At the r2SCAN+rVV10 level, CsLi2YI6 [P1] shows a conventional cell volume (Z = 1) of 421.3 Å³. At the optB88-vdW level, RbCuZnS2 [Cmme] shows a conventional cell volume (Z = 4) of 460.2 Å³. According to PET-MAD-S 1.6 (machine-learned potential), GaAlP2 [Pmc21] has a conventional cell volume of 163.5 Å³ and a number of formula units Z of 2. According to SevenNet-0 (machine-learned potential), PtPdNi2 [R-3m, #166] has a conventional cell volume (hexagonal axes, Z = 3) of 161.4 Å³ and a volume per atom of 13.45 Å³. According to PET-OMat-S (machine-learned potential), In2AlAs2Bi [Cm, #8] has a conventional cell volume (Z = 2) of 365.4 Å³. At the DFT (LDA) level, ordered Hf0.5Ti0.5N [P-6m2, #187] shows a conventional cell volume (4 atoms) of 40.25 Å³ and a volume per atom of 10.06 Å³. According to DFT (r2SCAN), Ta2CO [P3m1] has a conventional cell volume (4 atoms) of 54.36 Å³ and a volume per atom of 13.59 Å³. At the rVV10 level, B1 NaCl shows a conventional cell volume (Z = 4) of 175.6 Å³ and a volume per atom of 21.95 Å³. At the EAM (force field) level, Ti4AuAg [Cmmm, #65] (remark: doubtful: it relaxed to a cell whose proportions differ from the given one's by over 8%) shows a conventional cell volume (Z = 2) of 214.9 Å³. At the PET-MAD-S 1.6 (machine-learned potential) level, rock-salt PbSe shows a conventional cell volume of 236.7 Å³ and a number of atoms in the cell of 8. According to DFT (PBEsol), L12 CrPt3 has a conventional cell volume (Z = 1) of 57.58 Å³. At the DFT (LDA) level, Sr4Hg3Ga [Pmm2, #25] shows a conventional cell volume (8 atoms) of 235.9 Å³ and a volume per atom of 29.48 Å³.